| crystal | space group | case | theory | remark | result |
|---|---|---|---|---|---|
| WB (001) contact on rhombohedral Al$_{2}$O$_{3}$ (01$\bar{1}$2) | - | - | r²SCAN+rVV10 with HSE06 band edges | this method failed a lab check: a barrier's change between two metals on one substrate | barrier height Φ$_{Bn}$ 3.67 eV; barrier height Φ$_{Bp}$ 4.53 eV |
| Mg$_{3}$ZnSeTe$_{3}$ | No. 6 | - | DFT-PBEsol | without LO-TO splitting | highest phonon wavenumber at q = 0 (without LO–TO splitting) 293 1/cm |
| CrCoSi(112) slab | No. 62 | - | DFT-r2SCAN | - | γ$_{surf}$ 2.37 J/m^2 |
| WSi2O7 | P21 | - | r²SCAN+rVV10 | - | density ρ 4.55 g/cc; energy above the convex hull of competing phases 18 meV per atom; cohesive energy E$_{c}$ 6.54 eV/atom |
| Sc$_{4}$SbN$_{3}$ | No. 194 | 600 K | DFT-r2SCAN | - | wavenumber below which vibrational modes carry 50% of the heat current 123 1/cm; wavenumber below which vibrational modes carry 90% of the heat current 269 1/cm |
| BaCuZnGa$_{2}$ | No. 119 | - | DFT-r2SCAN | - | atomic volume 21.3 Å³/atom |
| CsHgInBr$_{6}$ | No. 149 | - | HSE06+BSE | - | exciton binding energy (lowest direct state) 0.988 eV; energy of the lowest optically active exciton 2.393 eV |
| Hg$_{2}$ScIn$_{3}$Sn$_{2}$S$_{12}$ | No. 12 | - | r²SCAN+rVV10 | - | atomic volume 23.4 Å³/atom |
| CuSc$_{0.9}$Al$_{0.1}$O$_{2}$ | No. 166 | randomly mixed alloy | DFT-HSE06 | - | E$_{c}$(k ≈ (0.46, 0, 1.02)) − E$_{VBM}$ 3.64 eV; E$_{c}$(k ≈ (0.42, 0.13, 0.89)) − E$_{VBM}$ 3.90 eV; energy gap to the conduction band edge at the Γ point 3.95 eV |
| Bi$_{7}$Ti$_{4}$TaO$_{21}$ | No. 5 | - | DFT-HSE06 | - | theoretical energy band gap 3.88 eV |
| Bi$_{2}$MgSnO$_{6}$ | No. 146 | conduction electrons | r²SCAN with spin–orbit coupling | - | S at carrier concentration 1e+18 cm⁻³ and T = 600 K -669 μV K⁻¹; S at carrier concentration 1e+19 cm⁻³ and T = 600 K -471 μV K⁻¹; S at carrier concentration 1e+20 cm⁻³ and T = 600 K -276 μV K⁻¹; S at carrier concentration 1e+21 cm⁻³ and T = 600 K -103 μV K⁻¹ |
| SmMn$_{4}$Al$_{8}$ | No. 139 | - | DFT-r2SCAN | - | ω$_{p}$ 2.57 eV; RMS Fermi velocity 3.57 ×10⁵ m/s; ρλ 28.1 ×10⁻¹⁶ Ω m²; ω$_{p}$,min 2.36 eV; largest intraband plasma frequency 2.94 eV; product of bulk resistivity and mean free path (ρ$_{0λ}$) along the optimal axis 21.5 ×10⁻¹⁶ Ω m² |
| C6H8Na2O11S2 | P-1 | - | r²SCAN+rVV10 | - | energy above the ground-state hull 132 meV per atom; cohesive energy E$_{c}$ 4.63 eV/atom; density ρ 2.18 g/cc |
| body-centered cubic W (110)/K$_{2}$PdCl$_{4}$ (100) interface | - | - | r²SCAN+rVV10 | - | shortest distance across the interface 2.47 Å; dipole-induced potential shift at the interface 1.54 eV |
| K$_{3}$InO$_{3}$ | No. 2 | - | r²SCAN with spin–orbit coupling | - | spin-orbit-induced spin splitting in the valence band 0.00 meV; valence-band linear Rashba/Dresselhaus spin-splitting coefficient 0.00 eV Å; conduction-band spin splitting Δ$_{c}$ 0.00 meV; conduction-band spin-splitting constant α 0.00 eV Å |
| BaAlSi$_{5}$O$_{2}$N$_{7}$ | No. 1 | - | DFT-r2SCAN | - | refractive index for light polarized at θ = 44° from z and φ = 86° from x 1.921; refractive index for light polarized at θ = 51° from z and φ = −63° from x 1.935; refractive index for light polarized at θ = 74° from z and φ = −167° from x 1.959 |
| CuTiPSe$_{5}$ | No. 2 | V$_{\mathrm{Ti}}$, on the 2i (0.23, 0.5, 0.5) site | r²SCAN+rVV10 with HSE06 band edges | further charges may be stable | PL band width W(300 K) for electron capture by the -1 state 0.23 eV |
| Li$_{3}$Zn$_{2}$SbO$_{6}$ | No. 12 | Mg$_{\mathrm{Li}}$, at (x, y, z) = (0, 0.33, 0), Wyckoff 4g | r²SCAN with HSE06 band edges | further charges may be stable | unpaired electron number in the q = +1 state 0.00; unpaired electron number in the q = 0 state 1 |
| MgTi$_{2}$B$_{6}$ | No. 191 | - | DFT-r2SCAN | - | magnetic moment per atom 0.00 μB/atom |
| anti-CdCl2-type Cs$_{2}$O | No. 166 | - | r²SCAN+rVV10 with HSE06 band edges | only lower bounds | p-type doping limit above the VBM 0.23 eV; depth of the n-type pinning level below E$_{C}$ -0.64 eV |
| La$_{2}$Pd$_{2}$Sn | No. 71 | - | DFT-r2SCAN | - | ρλ along the worst axis 47.2 ×10⁻¹⁶ Ω m² |
| Ni$_{13}$Pt$_{2}$ | No. 2 | - | DFT-r2SCAN | - | μ_0M_s 0.70 T; Fermi-level spin polarization -69 % |
| Al2Si2P3Br3 | P31m | sheet, 3 layers | HSE06+D3 | - | energy of cleavage 0.16 J/m^2 |
| FrGaO2 | Ima2 | - | DFT-r2SCAN | - | conduction-band effective mass 0.28 m_0 |